crystal, space group, functional, result
PdZn4, Cmmm, r²SCAN, ħω_p 7.79 eV; root mean square (RMS) electron velocity on the Fermi surface 11.7 ×10⁵ m/s; resistivity–mean free path product (ρλ) 9.99 ×10⁻¹⁶ Ω m²; min. plasma freq. 7.29 eV; maximum plasma energy ħω_p 8.68 eV; ρλ product along the best axis 8.27 ×10⁻¹⁶ Ω m²
Y2NiS, Cmcm, r²SCAN, ħω_p 3.02 eV; root mean square (RMS) electron velocity on the Fermi surface 3.36 ×10⁵ m/s; resistivity–mean free path product (ρλ) 19.9 ×10⁻¹⁶ Ω m²; min. plasma freq. 1.45 eV; maximum plasma energy ħω_p 3.78 eV; ρλ product along the best axis 13.2 ×10⁻¹⁶ Ω m²
V5Mo4Cr, P4/mmm, r²SCAN, ħω_p 6.50 eV; root mean square (RMS) electron velocity on the Fermi surface 5.50 ×10⁵ m/s; resistivity–mean free path product (ρλ) 7.11 ×10⁻¹⁶ Ω m²; min. plasma freq. 5.50 eV; maximum plasma energy ħω_p 6.95 eV; ρλ product along the best axis 6.19 ×10⁻¹⁶ Ω m²
V6NiPt, Pm-3, r²SCAN, ħω_p 2.45 eV; root mean square (RMS) electron velocity on the Fermi surface 1.70 ×10⁵ m/s; resistivity–mean free path product (ρλ) 16.3 ×10⁻¹⁶ Ω m²
Mg2AgIn, P4/mmm, r²SCAN, ħω_p 7.81 eV; root mean square (RMS) electron velocity on the Fermi surface 12.4 ×10⁵ m/s; resistivity–mean free path product (ρλ) 10.6 ×10⁻¹⁶ Ω m²; min. plasma freq. 7.77 eV; maximum plasma energy ħω_p 7.82 eV; ρλ product along the best axis 10.4 ×10⁻¹⁶ Ω m²
MgPd2Al2, P4/mbm, r²SCAN, ħω_p 5.05 eV; root mean square (RMS) electron velocity on the Fermi surface 8.53 ×10⁵ m/s; resistivity–mean free path product (ρλ) 17.5 ×10⁻¹⁶ Ω m²; min. plasma freq. 4.97 eV; maximum plasma energy ħω_p 5.20 eV; ρλ product along the best axis 15.2 ×10⁻¹⁶ Ω m²
SmNiGe2, Cmcm, r²SCAN, ħω_p 4.40 eV; root mean square (RMS) electron velocity on the Fermi surface 5.70 ×10⁵ m/s; resistivity–mean free path product (ρλ) 15.8 ×10⁻¹⁶ Ω m²; min. plasma freq. 3.38 eV; maximum plasma energy ħω_p 4.85 eV; ρλ product along the best axis 13.1 ×10⁻¹⁶ Ω m²
Ni2AlP, P2_1/c, r²SCAN, ħω_p 3.74 eV; root mean square (RMS) electron velocity on the Fermi surface 4.81 ×10⁵ m/s; resistivity–mean free path product (ρλ) 17.4 ×10⁻¹⁶ Ω m²; min. plasma freq. 3.44 eV; maximum plasma energy ħω_p 4.24 eV; ρλ product along the best axis 13.6 ×10⁻¹⁶ Ω m²
La5B2N6, C2/m, r²SCAN, ħω_p 1.92 eV; root mean square (RMS) electron velocity on the Fermi surface 4.87 ×10⁵ m/s; resistivity–mean free path product (ρλ) 66.0 ×10⁻¹⁶ Ω m²; min. plasma freq. 1.11 eV; maximum plasma energy ħω_p 2.62 eV; ρλ product along the best axis 35.5 ×10⁻¹⁶ Ω m²
Ba2LaTeO6, I4/m, r²SCAN, ħω_p 1.91 eV; root mean square (RMS) electron velocity on the Fermi surface 2.93 ×10⁵ m/s; resistivity–mean free path product (ρλ) 41.4 ×10⁻¹⁶ Ω m²; min. plasma freq. 1.86 eV; maximum plasma energy ħω_p 2.01 eV; ρλ product along the best axis 35.9 ×10⁻¹⁶ Ω m²
Ge2SbSe3, P2_1/m, r2SCAN+rVV10, ħω_p 1.89 eV; root mean square (RMS) electron velocity on the Fermi surface 4.01 ×10⁵ m/s; resistivity–mean free path product (ρλ) 59.3 ×10⁻¹⁶ Ω m²; min. plasma freq. 0.79 eV; maximum plasma energy ħω_p 2.70 eV; ρλ product along the best axis 29.5 ×10⁻¹⁶ Ω m²
Ca3Zn2Sn3, Cmcm, r²SCAN, ħω_p 1.60 eV; root mean square (RMS) electron velocity on the Fermi surface 3.65 ×10⁵ m/s; resistivity–mean free path product (ρλ) 79.1 ×10⁻¹⁶ Ω m²; min. plasma freq. 1.28 eV; maximum plasma energy ħω_p 2.08 eV; ρλ product along the best axis 50.9 ×10⁻¹⁶ Ω m²